formula; symmetry; theory; result
AlCoMn; P4/nmm, tetragonal; MACE-MPA-0 (machine-learned potential); "volume of the unit cell 68.95 Å³; number of atoms in the cell 6"
O4PdTc; P2_1/c, monoclinic; GGA-PBEsol; unit cell volume (Z = 2) 129.1 Å³